DFT results

Calculations on tetragonal Nd2ScSi2 (P4/mbm, #127) with r²SCAN yield a unit cell volume of 241.8 Å³, a number of atoms in the cell of 10 and a volume per atom of 24.18 Å³.
Calculations on cubic zirconium(IV) silicate (ZrSiO4) (F-43m, #216) with GGA-PBEsol yield a unit cell volume of 561.2 Å³ and a number of atoms in the cell of 24.
Calculations on LiCaScF6 (P-6) with GGA-PBEsol yield a unit cell volume of 95.33 Å³ and a number of atoms in the cell of 9.
Calculations on Mg4ZnCdS6 (C2/m) with MACE-MPA-0 (machine-learned potential) yield a unit cell volume (24 atoms) of 434.6 Å³.